L21 Au2InLu / GGA-PBEsol / unit cell volume: 314.1 Å³ / number of atoms in the cell: 16
BrK3Mo2O7 (P6_3/mmc, hexagonal) / r2SCAN+rVV10 / unit cell volume: 470.9 Å³ / number of atoms in the cell: 26
HfO4Sn (P2/m, monoclinic) / r2SCAN meta-GGA / unit cell volume (Z = 5): 369.9 Å³
AlRh (R-3m, rhombohedral) / GGA-PBEsol / unit cell volume (hexagonal axes): 78.77 Å³ / number of atoms in the cell: 6 / volume per atom: 13.13 Å³
hexagonal Si2W (P6_222, hexagonal) / MS2 / unit cell volume (Z = 3): 119.7 Å³
Ti2CN (P-3m1) / SCAN / unit cell volume: 117.7 Å³ / number of formula units Z: 3
Ca3O9U2 (C2/c, monoclinic) / r2SCAN+rVV10 / unit cell volume: 868.0 Å³ / number of formula units Z: 4
Ca2F5HOSr (R-3m, rhombohedral) / r2SCAN meta-GGA / unit cell volume (hexagonal axes): 819.6 Å³ / number of formula units Z: 6 / volume per atom: 13.66 Å³
LaLiMn2O6 (R32, rhombohedral) / r2SCAN meta-GGA / unit cell volume (hexagonal axes, Z = 3): 308.4 Å³
AsHf7O16 (P1, triclinic) / r2SCAN meta-GGA / unit cell volume: 554.4 Å³ / number of formula units Z: 2 / volume per atom: 11.55 Å³
CsCdAs (P4/nmm) / GGA-PBE / unit cell volume: 200.2 Å³ / number of atoms in the cell: 6
AlB2-type TaB2 (P6/mmm) / AM05 / unit cell volume: 26.97 Å³ / number of formula units Z: 1
Sc3Ir2Ga (P4/mmm) / DFT-LDA / unit cell volume (6 atoms): 98.45 Å³
CuSc2TaN4 (P21/m) / r2SCAN meta-GGA / unit cell volume: 191.2 Å³ / number of formula units Z: 2 / volume per atom: 11.95 Å³
Co3IrSi2 (Pmc2_1, orthorhombic) / r2SCAN meta-GGA / unit cell volume: 137.3 Å³ / number of formula units Z: 2
ScYO3 (P63/mmc) / GGA-PBE / unit cell volume: 142.8 Å³ / number of formula units Z: 2